Calculated properties

r2SCAN gives K4Li2AlGaP4 (I222) a unit cell volume (24 atoms) of 552.4 Å³ and a volume per atom of 23.02 Å³. r2SCAN+rVV10 predicts that Be₂GaAlSbAsTe₂ (R3m, rhombohedral) has a volume of the conventional unit cell (hexagonal axes) of 578.2 Å³ and a number of atoms in the cell of 24. PBEsol gives Mg₂ZnN₂ (I4/mmm, tetragonal) a volume of the unit cell (Z = 2) of 118.5 Å³ and a volume per atom of 11.85 Å³. r2SCAN predicts that Ga2AlB2P5 (Cm) has a conventional cell volume (20 atoms) of 330.0 Å³ and a volume per atom of 16.50 Å³. r2SCAN+rVV10 gives BaZr(AsO4)2 (C2/m) a unit cell volume of 374.6 Å³ and a number of atoms in the cell of 24. r2SCAN+rVV10 gives CdSbS₂Cl (Pnma, orthorhombic) a unit cell volume (Z = 4) of 465.4 Å³. r2SCAN predicts that ScCd2 (Fd-3m) has a volume of the unit cell (Z = 8) of 523.7 Å³ and a volume per atom of 21.82 Å³. r2SCAN predicts that YPdTeO6 (P-31c) has a unit cell volume (Z = 2) of 230.6 Å³ and a volume per atom of 12.81 Å³. PBE+U gives Ho₂VPO₈ (I4̄m2, tetragonal) a conventional cell volume (Z = 2) of 309.6 Å³. PBEsol gives BaSrAg₂Sb₂ (P3̄m1, trigonal) (remark: doubtful: it relaxed to a cell whose proportions differ from the given one's by over 8%) a unit cell volume of 172.8 Å³ and a number of atoms in the cell of 6. r2SCAN+rVV10 predicts that NaLiCeSe3 (P21/m) has a volume of the conventional unit cell of 291.8 Å³ and a number of atoms in the cell of 12. r2SCAN gives Tl₄Mn₃Cl₁₂ (Im3̄m, cubic) a volume of the unit cell of 976.2 Å³ and a number of atoms in the cell of 38. HSE06 predicts that InCrO3 (R-3) has a unit cell volume (hexagonal axes, Z = 6) of 333.5 Å³. PBEsol gives FeCoNi₆B₄ (Amm2, orthorhombic) a conventional cell volume (24 atoms) of 203.7 Å³ and a volume per atom of 8.489 Å³. r2SCAN+rVV10 gives Mn₂Ga₂Se₅ (P3̄m1, trigonal) (remark: not the ground state) a unit cell volume of 207.2 Å³ and a number of formula units Z of 1. PBEsol predicts that NaNbS₃ (R3c, rhombohedral) has a volume of the unit cell (hexagonal axes) of 629.4 Å³, a number of atoms in the cell of 30 and a volume per atom of 20.98 Å³. r2SCAN+rVV10 predicts that Ge₃O₅F₂ (Immm, orthorhombic) has a cell volume of 406.0 Å³ and a number of formula units Z of 4. optB88-vdW predicts that Mg₂Pd₃Sb (P3̄m1, trigonal) has a volume of the unit cell of 101.8 Å³, a number of formula units Z of 1 and a volume per atom of 16.97 Å³. r2SCAN gives LuIn₃GaN₅ (R3m, rhombohedral) a cell volume V (hexagonal axes, Z = 3) of 448.7 Å³ and a volume per atom of 14.96 Å³. r2SCAN+rVV10 predicts that KAlSiSe₄ (I222, orthorhombic) has a unit cell volume of 399.1 Å³ and a number of formula units Z of 2. r2SCAN predicts that Cu₂CdGeSe₃S (Cm, monoclinic) has a volume of the unit cell of 355.4 Å³, a number of atoms in the cell of 16 and a volume per atom of 22.21 Å³. PBE+D3(BJ) gives Al4SeS3 (P3m1) a cell volume V of 177.1 Å³ and a number of formula units Z of 1. HSE06 gives NbSbO4 (C2/c) a volume of the conventional unit cell (Z = 4) of 327.6 Å³. r2SCAN gives RbSb₂Se₄ (P1̄, triclinic) a cell volume V (Z = 2) of 442.7 Å³. r2SCAN+D3(BJ) gives Bi₄Se₄I₃Br (Cm, monoclinic) a unit cell volume of 843.7 Å³ and a number of formula units Z of 2. RPBE gives KBO2 (R-3c) a conventional cell volume (hexagonal axes) of 1177 Å³, a number of formula units Z of 18 and a volume per atom of 16.35 Å³. MACE-MPA-0+D3(BJ) (machine-learned potential) predicts that In4AlP4Sb (Cm) has a volume of the conventional unit cell of 522.0 Å³ and a number of formula units Z of 2. LDA predicts that Na2Sc2SeTe3 (C2) has a cell volume of 491.7 Å³ and a number of formula units Z of 2. r2SCAN+rVV10 predicts that Sr₂YScAg₄Zn₂ (C222, orthorhombic) has a unit cell volume (20 atoms) of 481.3 Å³. PBEsol predicts that Zn5S2Se3 (Imm2) has a conventional cell volume of 420.8 Å³ and a number of atoms in the cell of 20. r2SCAN+rVV10 predicts that Pb₄GeTeS₄ (R3m, rhombohedral) has a conventional cell volume (hexagonal axes) of 792.9 Å³ and a number of atoms in the cell of 30. PBE+D3(BJ) predicts that SnZnO₂ (P4mm, tetragonal) has a cell volume of 202.4 Å³ and a number of formula units Z of 3.